Computed values

r2SCAN+rVV10 predicts that SrAg2SeS (I4cm) has a volume of the unit cell (20 atoms) of 503.6 Å³.
r²SCAN predicts that NiPd3Sn6 (P21/c) has a volume of the unit cell of 413.6 Å³ and a number of atoms in the cell of 20.
r²SCAN predicts that Cs11Sb3O13 (Pm) has a volume of the unit cell of 794.9 Å³ and a number of atoms in the cell of 27.
r²SCAN predicts that Sb4Si3S12 (P23) has a volume of the unit cell (Z = 1) of 725.0 Å³.
r²SCAN gives Ta2NbCo6Cu3 (Immm) a volume of the unit cell (24 atoms) of 291.6 Å³.
r2SCAN+U gives Sr2CoGe2O7 (P-421m) a volume of the unit cell of 356.6 Å³, a number of formula units Z of 2 and a volume per atom of 14.86 Å³.
GFN1-xTB (tight binding) gives CuAgBr2 (P-4m2) a volume of the unit cell (4 atoms) of 111.2 Å³ and a volume per atom of 27.79 Å³.
PBEsol predicts that ZrSn3O6 (P4/mmm) has a volume of the unit cell (10 atoms) of 137.4 Å³.
r²SCAN predicts that Fe6PdPt (P4/mmm) has a volume of the unit cell (8 atoms) of 104.8 Å³ and a volume per atom of 13.10 Å³.
r²SCAN predicts that hafnium germanate (Cmmm) has a volume of the unit cell (12 atoms) of 131.4 Å³.
PBEsol gives GaAlAs2 (P3m1) a volume of the unit cell of 91.02 Å³ and a number of formula units Z of 1.
r2SCAN+rVV10 predicts that Rb2IrTlH6 (Fm-3m) has a volume of the unit cell (40 atoms) of 592.4 Å³.
r2SCAN+rVV10 predicts that Na2Ba2OTe2 (I4/mmm) has a volume of the unit cell of 415.5 Å³ and a number of formula units Z of 2.
r²SCAN predicts that LaCuNiP2 (I-4m2) has a volume of the unit cell of 164.8 Å³, a number of atoms in the cell of 10 and a volume per atom of 16.48 Å³.
PBE gives InGaAsSb (R3m) a volume of the unit cell (hexagonal axes) of 357.9 Å³, a number of formula units Z of 3 and a volume per atom of 29.83 Å³.
MS-B86bl predicts that SrPd3Au2 (P6/mmm) has a volume of the unit cell of 117.2 Å³, a number of atoms in the cell of 6 and a volume per atom of 19.54 Å³.
PBEsol predicts that cubic perovskite strontium manganite has a volume of the unit cell (Z = 1) of 54.12 Å³.
HSE06 gives Na2CdGe2S6 (Cc) a volume of the unit cell (Z = 4) of 1093 Å³.
MACE-MPA-0+D3(BJ) (machine-learned potential) predicts that cubic SrSnO3 (Pm-3m) has a volume of the unit cell of 68.08 Å³ and a number of atoms in the cell of 5.
r2SCAN+D4 gives Bi3Se2S (P-3m1) a volume of the unit cell of 354.7 Å³, a number of atoms in the cell of 12 and a volume per atom of 29.56 Å³.
HSE06 gives YGeNO2 (Imma) a volume of the unit cell of 213.0 Å³ and a number of formula units Z of 4.
PBEsol predicts that RhPtAgAl (F-43m) has a volume of the unit cell of 237.9 Å³ and a number of atoms in the cell of 16.
r2SCAN+rVV10 gives Pb2YCl7 (Cmc21) a volume of the unit cell (40 atoms) of 1024 Å³.
r²SCAN predicts that KVWO6 (Cc) has a volume of the unit cell (Z = 4) of 528.8 Å³.
PBE predicts that wurtzite mercury telluride (P63mc) has a volume of the unit cell (Z = 2) of 147.1 Å³.
EAM (force field) predicts that CoFe (Imma) has a volume of the unit cell of 90.86 Å³ and a number of atoms in the cell of 8.
r²SCAN predicts that orthorhombic perovskite magnesium titanate (Pnma) has a volume of the unit cell of 196.7 Å³ and a number of formula units Z of 4.
r2SCAN+rVV10 gives RbNaInAlF6 (F-43m) a volume of the unit cell of 557.2 Å³ and a number of formula units Z of 4.
HSE03 predicts that AgCuAlInTe4 (I-4) has a volume of the unit cell (Z = 2) of 491.6 Å³ and a volume per atom of 30.73 Å³.
HSE06 gives Ba2Se3 (P-1) a volume of the unit cell of 170.6 Å³, a number of formula units Z of 1 and a volume per atom of 34.12 Å³.
PET-OMAD-S (machine-learned potential) gives Zr4WN4 (I4/m) a volume of the unit cell of 223.4 Å³ and a number of atoms in the cell of 18.
r²SCAN gives Mg6SeS5 (C2/m) a volume of the unit cell (Z = 2) of 434.2 Å³.